Calculated properties

[r2SCAN+rVV10] Zr3Te2 [I4/mmm]: Fermi-level density of states g(EF) in the presence of SOC = 0.37 per eV per atom
[r2SCAN+rVV10 with HSE06 band edges] cubic antiperovskite BiSr₃N, Bi_N center: zero-phonon energy for electron capture at a centre of charge +1 = 0.75 eV, relaxation energy for electron capture in charge state +1 = 0.17 eV, PL band maximum ħω_max for radiative capture of a CBM electron in charge state +1 = 0.59 eV, emission bandwidth at 300 K for electron capture by a center of charge +1 = 0.22 eV